DFT results

At the r2SCAN+SOC level, SrVRh₂ (P4/mmm) shows an orbital moments (spins along a, Rh) of 0.003 μB.
According to r2SCAN+rVV10, ThMg₂TlP₂N (P4/nmm) has a density of 6.28 g/cm³ and a cohesive energy of 4.47 eV/atom.
At the r2SCAN level, HfRhPdGa (I-4m2) shows a formation energy of -0.8 eV/atom.
According to r2SCAN, Sm₃GaO₆ (Cmc2₁) (600 K) has a lattice thermal conductivity within one 100 nm grain (a) of 2.0 W/(m K), a lattice thermal conductivity within one 100 nm grain (b) of 1.8 W/(m K) and a lattice thermal conductivity within one 100 nm grain (c) of 2.5 W/(m K).
At the mBEEF level, CsRbCd2Sb2 (P4mm) shows a volume of 36 Å³/atom.
According to r2SCAN+rVV10, BaSrAg2P2 (P-3m1) (at 600 K) has a lattice thermal conductivity (a) of 2.0 W/(m K), a lattice thermal conductivity (b) of 2.0 W/(m K) and a lattice thermal conductivity (c) of 1.4 W/(m K).
At the r2SCAN level, NaCaNiH₆ (F4̄3m) (remark: the crystal is unstable) shows an energy to give off H2 of 0.25 eV per molecule.
At the r2SCAN level, Y₃NiAl₃Si₂ (P6̄2m) shows an energy given off on taking up solid Mg of 0.21 eV per Mg atom and a mass that the first step takes up as Mg of 5.3 %.
According to r2SCAN+rVV10, Pb₅SnO₈ (P2/m) has a volume of 18 Å³/atom.
At the LDA level, Ag2LiRhH6 (Fm-3m) shows a mean electronic relative permittivity of 7.891, a long-wavelength refractive index (mean over directions) of 2.809 and a birefringence (extraordinary less ordinary index) of 0.000.
At the rVV10 level, Sn₂TiSe₆ (R3̄) (remark: doubtful: it relaxed to a cell whose proportions differ from the given one's by over 8%) shows an elastic constant C33 of 38.56 GPa, an elastic constant C44 of 4.69 GPa and a Poisson's ratio (Hill average) of 0.360.
At the r2SCAN+U+rVV10 level, MgCr2F12 (P-1) shows a shear modulus of 19.5 GPa, a Young's modulus of 47.0 GPa, a Poisson ratio of 0.20, a density of 3.35 g/cm³, a hydrostatic bulk modulus of 24.8 GPa and a universal anisotropy index of 0.59.
According to r2SCAN, Mg₂RhIn₂ (I4₁/amd) has a volume of 21 Å³/atom.
At the r2SCAN level, Ba₂SrIn₂ (C2/m) shows a states at the Fermi level per eV per atom of its element (Ba 5d) of 0.48, a states at the Fermi level per eV per atom of its element (Sr 4d) of 0.55, a states at the Fermi level per eV per atom of its element (In 5s) of 0.028 and a states at the Fermi level per eV per atom of its element (In 5p) of 0.63.
According to r2SCAN, Au₆Bi₅ (Cmmm) has a unscreened plasma energy of free electrons of 6.26 eV, a least unscreened plasma energy over polarisations of 5.18 eV, a lowest plasmon of 10.28 eV, a plasmonic quality −ε1/ε2 at 633 nm of 0.55, a sunlight absorbed by an opaque piece of 27 % and a daylight through a 10 nm film of 17 %.
At the r2SCAN level, Li3Y2InF12 (I41/a) shows a shear modulus of 33 GPa and a Young's modulus of 88 GPa.